{"compound": "P2-sodium cobalt oxide", "space_group": "P6₃/mmc", "method": "LDA+U", "unit cell volume [Å³]": 72.14, "number of formula units Z": 2, "volume per atom [Å³]": 9.017}
{"compound": "LuNiC₂", "space_group": "Amm2", "method": "r²SCAN+rVV10", "conventional cell volume (Z = 2) [Å³]": 90.48}
{"compound": "ScInSe₂", "space_group": "R3̄m", "method": "r²SCAN+rVV10", "volume of the conventional unit cell (hexagonal axes, Z = 3) [Å³]": 300.1}
{"compound": "In₂AlPAs₂", "space_group": "I4̄m2", "method": "r²SCAN+D3(BJ)", "unit cell volume [Å³]": 302.5, "number of formula units Z": 2}